Calculated properties

Q: What does HSE06 give for rhombohedral La$_{2}$CoGe in #160 (in the La$_{2}$CoSi lattice)?
A: The lowest optical phonon at the zone centre (negative if imaginary) is 65.46 cm⁻¹.

Task: estimate the MACE-MPA-0 (machine-learned potential) result for tetragonal AgGa$_{2}$AsS$_{2}$ in #119 (at p = 1 GPa).
Answer: lowest optical phonon at the zone centre (negative if imaginary) 45.93 cm⁻¹

Task: estimate the PBEsol result for rhombohedral NaAlPb$_{2}$O$_{6}$ in #146.
Answer: lowest optical phonon at the zone centre (negative if imaginary) 120.9 cm⁻¹

Task: estimate the PET-OMat-S (machine-learned potential) result for cubic Mo$_{3}$As in #223 (in the Nb$_{3}$As lattice).
Answer: lowest optical phonon at the zone centre (negative if imaginary) 71.02 cm⁻¹

Q: What does r2SCAN give for monoclinic In$_{3}$PAsSb in #8?
A: The lowest optical phonon at the zone centre (negative if imaginary) is 47.40 cm⁻¹, the mean lattice thermal conductivity at 300 K is 14.64 W/(m K) and the mean lattice thermal conductivity at 300 K with a single isotope of each element is 14.69 W/(m K).

Q: What does PBEsol give for YNiB2 in Amm2?
A: The lowest optical phonon at the zone centre (negative if imaginary) is 146.5 cm⁻¹.

Task: estimate the r2SCAN+D3(BJ) result for trigonal Ge$_{3}$S$_{2}$Se$_{4}$ in #156.
Answer: lowest optical phonon at the zone centre (negative if imaginary) 20.69 cm⁻¹

Q: What does PBEsol give for monoclinic Ba$_{2}$YZrO$_{6}$ in #12?
A: The lowest optical phonon at the zone centre (negative if imaginary) is 56.61 cm⁻¹.

Task: estimate the HSEsol result for hexagonal FeGe in P6/mmm (-3.6% uniaxial strain along [1-100]).
Answer: lowest optical phonon at the zone centre (negative if imaginary) 101.9 cm⁻¹

Task: estimate the PBEsol0 result for monoclinic Mg$_{2}$As$_{2}$O$_{7}$ in #12 (at p = 15 GPa).
Answer: lowest optical phonon at the zone centre (negative if imaginary) -114.9 cm⁻¹

Task: estimate the r2SCAN result for Ba2AuCu in Fm-3m (on the lattice of Ca2AuCu).
Answer: lowest optical phonon at the zone centre (negative if imaginary) 81.61 cm⁻¹

Task: estimate the PET-OMat-S (machine-learned potential) result for orthorhombic ordered Ba$_{0.5}$Sr$_{0.5}$AuP in #44.
Answer: lowest optical phonon at the zone centre (negative if imaginary) 46.98 cm⁻¹

Task: estimate the HSE03 result for cubic WCu$_{3}$ in #221 (in the WRu$_{3}$ lattice).
Answer: lowest optical phonon at the zone centre (negative if imaginary) 115.2 cm⁻¹

Q: What does r2SCAN give for Lu2InSn3O6 in C2/m?
A: The lowest optical phonon at the zone centre (negative if imaginary) is 51.14 cm⁻¹.

Q: What does PBEsol give for monoclinic ordered Sn$_{0.375}$Si$_{0.125}$Ge$_{0.5}$ in #8 (at p = 1.5 GPa)?
A: The lowest optical phonon at the zone centre (negative if imaginary) is 26.08 cm⁻¹.

Q: What does PET-OMat-S (machine-learned potential) give for trigonal ordered Ga$_{0.75}$Al$_{0.25}$P$_{0.5}$Sb$_{0.5}$ in #156 (uniaxially strained by +2% along [11-20], zero transverse strain)?
A: The lowest optical phonon at the zone centre (negative if imaginary) is 39.28 cm⁻¹.

Task: estimate the PBEsol result for orthorhombic Zr$_{2}$Ni$_{2}$Sn in #65.
Answer: lowest optical phonon at the zone centre (negative if imaginary) 92.17 cm⁻¹

Q: What does LDA give for monoclinic HgGa$_{2}$Se$_{2}$Te$_{2}$ in #5?
A: The lowest optical phonon at the zone centre (negative if imaginary) is 44.64 cm⁻¹.

Task: estimate the r2SCAN result for stannite-type CuMn$_{2}$InSe$_{4}$.
Answer: lowest optical phonon at the zone centre (negative if imaginary) 59.28 cm⁻¹

Q: What does HSE06 give for tetragonal CdSnSe$_{2}$ in #123 (in the PbSnSe$_{2}$ lattice)?
A: The lowest optical phonon at the zone centre (negative if imaginary) is -78.15 cm⁻¹.

Q: What does EAM (force field) give for orthorhombic Pd$_{5}$Au in #65?
A: The lowest optical phonon at the zone centre (negative if imaginary) is 98.19 cm⁻¹.

Q: What does SevenNet-0 (machine-learned potential) give for tetragonal Cd$_{2}$B$_{2}$SiO$_{7}$ in #113?
A: The lowest optical phonon at the zone centre (negative if imaginary) is 63.14 cm⁻¹.

Task: estimate the PBEsol result for tetragonal ordered ZnSn$_{0.5}$Si$_{0.5}$As$_{2}$ in #121 (-1.6% isotropic strain within the (001) plane).
Answer: lowest optical phonon at the zone centre (negative if imaginary) 61.99 cm⁻¹

Task: estimate the EAM (force field) result for Ta4FeCo in I422.
Answer: lowest optical phonon at the zone centre (negative if imaginary) 70.99 cm⁻¹

Task: estimate the r2SCAN result for trigonal Th$_{2}$NAsO in #156.
Answer: lowest optical phonon at the zone centre (negative if imaginary) 91.01 cm⁻¹, mean electronic relative permittivity 8.640 and long-wavelength refractive index (mean over directions) 2.939

Task: estimate the MACE-MPA-0 (machine-learned potential) result for monoclinic InAu$_{2}$Bi in #6 (remark: doubtful: it relaxed to a cell whose proportions differ from the given one's by over 8%).
Answer: lowest optical phonon at the zone centre (negative if imaginary) 27.07 cm⁻¹

Q: What does r2SCAN give for chalcopyrite BeGeP$_{2}$?
A: The lowest optical phonon at the zone centre (negative if imaginary) is 144.8 cm⁻¹, the mean lattice thermal conductivity at 300 K is 66.11 W/(m K), the lattice thermal conductivity across the c axis at 300 K is 65.10 W/(m K), the lattice thermal conductivity along the c axis at 300 K is 68.11 W/(m K) and the mean lattice thermal conductivity at 300 K with a single isotope of each element is 79.93 W/(m K).

Q: What does SevenNet-l3i5 (machine-learned potential) give for monoclinic IrSnTe in #14?
A: The lowest optical phonon at the zone centre (negative if imaginary) is 28.71 cm⁻¹.

Task: estimate the PBEsol result for ScAgGa in P-6m2 (+0.75% uniaxial strain along [1-100]).
Answer: lowest optical phonon at the zone centre (negative if imaginary) 93.44 cm⁻¹

Q: What does PET-OMat-S (machine-learned potential) give for NbNi2 in Immm?
A: The lowest optical phonon at the zone centre (negative if imaginary) is 172.8 cm⁻¹.

Task: estimate the PET-MAD-S 1.6 (machine-learned potential) result for monoclinic Pb$_{5}$GeTe$_{6}$ in #12.
Answer: lowest optical phonon at the zone centre (negative if imaginary) -64.43 cm⁻¹

Q: What does MACE-MPA-0 (machine-learned potential) give for MgYNO in P4/mmm?
A: The lowest optical phonon at the zone centre (negative if imaginary) is -112.2 cm⁻¹.